Simulation summary

According to r²SCAN, Ta6S (C2/c, No. 15) has a constant-volume heat capacity at 50 K of 57.4 J/(mol K), a constant-volume heat capacity at 100 K of 116.2 J/(mol K), a constant-volume heat capacity at 200 K of 153.3 J/(mol K), a constant-volume heat capacity at 298 K of 164.5 J/(mol K), a constant-volume heat capacity at 600 K of 172.2 J/(mol K) and a constant-volume heat capacity at 1000 K of 173.6 J/(mol K).